Computed values

Within r²SCAN, Ti10FeAs5 in I422 is found to have a Ti 3d electron count per atom (filled states) of 3.0, a band center ε_3d − EF of occupied Ti states of -1.63 eV, a Fe 3d electron count per atom (filled states) of 6.8, a band center ε_3d − EF of occupied Fe states of -2.25 eV, an As 4s electron count per atom (filled states) of 1.5 and a band center ε_4s − EF of occupied As states of -12.09 eV.
K4Tl3AuO8 in C2/m was studied in r²SCAN, where its Au 5d electron count per atom (filled states) equals 8.8, its Au 5d-band center vs. VBM (occupied states) equals -3.66 eV, its O 2p electron count per atom (filled states) equals 5.0 and its O 2p-band center vs. VBM (occupied states) equals -2.00 eV.